Computed values

| Crystal | Space group | expt. | Method | Result |
|---|---|---|---|---|
| Pt2BrCl | R3m | - | r2SCAN+rVV10 | distance to the convex hull 3 meV/atom; cohesive energy 4.11 eV atom⁻¹; ρ_calc 10.11 g/cm³; formation enthalpy with spin-orbit coupling -0.326 eV atom⁻¹ |
| barium telluride | #221 | BaTe (Fm-3m): cohesive energy 707 kJ/mol (heats of formation), density 5.13 g/cm³ (298 K), formation enthalpy -269.6 kJ/mol, or -1.397 eV/atom | r2SCAN+rVV10 | distance to the convex hull 140 meV/atom; cohesive energy 4.34 eV atom⁻¹; ρ_calc 5.89 g/cm³; formation enthalpy with spin-orbit coupling -1.967 eV atom⁻¹ |
| Ca2MnTe3 | Cmcm | - | r2SCAN+rVV10 | distance to the convex hull 83 meV/atom; cohesive energy 3.96 eV atom⁻¹; ρ_calc 4.69 g/cm³; formation enthalpy with spin-orbit coupling -1.382 eV atom⁻¹ |
| C₁₆H₂₂La₂O₁₄P₄ | #2 | - | r2SCAN+rVV10 | distance to the convex hull 94 meV/atom; cohesive energy 5.13 eV atom⁻¹; ρ_calc 2.39 g/cm³ |
| C₆H₄N₄O₂Zn | #19 | - | r2SCAN+rVV10 | distance to the convex hull 269 meV/atom; cohesive energy 5.04 eV atom⁻¹; ρ_calc 2.06 g/cm³ |
| Ba₂AgAs | #225 | - | r2SCAN+rVV10 | distance to the convex hull 79 meV/atom; cohesive energy 3.54 eV atom⁻¹; ρ_calc 6.00 g/cm³ |
| Cs₃Ba₄(CO₃)₃F₅ | #186 | - | r2SCAN | distance to the convex hull 0.0 meV/atom; cohesive energy 5.41 eV atom⁻¹; ρ_calc 4.64 g/cm³ |
| PdSc₇Br₁₂ | #148 | - | r2SCAN+rVV10 | distance to the convex hull 12 meV/atom; cohesive energy 4.27 eV atom⁻¹; ρ_calc 4.34 g/cm³ |
| C₁₁H₁₂O₅ | #2 | - | r2SCAN+rVV10 | distance to the convex hull 231 meV/atom; cohesive energy 4.90 eV atom⁻¹; ρ_calc 1.56 g/cm³ |
| zinc molybdate | #2 | density 4.34 g/cm³ | r2SCAN | distance to the convex hull 0.0 meV/atom; cohesive energy 5.06 eV atom⁻¹; ρ_calc 4.34 g/cm³ |
| C₂₆H₂₀N₂O₈ | #2 | - | r2SCAN+rVV10 | distance to the convex hull 191 meV/atom; cohesive energy 5.30 eV atom⁻¹; ρ_calc 1.56 g/cm³ |
| RbKV2O6 | C2/c | - | r2SCAN | distance to the convex hull 17 meV/atom; cohesive energy 5.32 eV atom⁻¹; ρ_calc 3.02 g/cm³ |
| Na₃Bi₂PuS₆ | #12 | - | r2SCAN | distance to the convex hull 0.0 meV/atom; cohesive energy 3.63 eV atom⁻¹; ρ_calc 5.34 g/cm³; formation enthalpy with spin-orbit coupling -1.165 eV atom⁻¹ |
| K₂AgRhBr₆ | #164 | - | r2SCAN+rVV10 | distance to the convex hull 33 meV/atom; cohesive energy 3.04 eV atom⁻¹; ρ_calc 4.20 g/cm³ |
| KVMo2O8 | C2/c | - | r2SCAN+U | distance to the convex hull 3 meV/atom; ρ_calc 3.42 g/cm³ |
| ordered K₀.₅Na₀.₅TaO₃ | #123 | - | r2SCAN | distance to the convex hull 13 meV/atom; cohesive energy 6.39 eV atom⁻¹; ρ_calc 6.91 g/cm³; formation enthalpy with spin-orbit coupling -2.897 eV atom⁻¹ |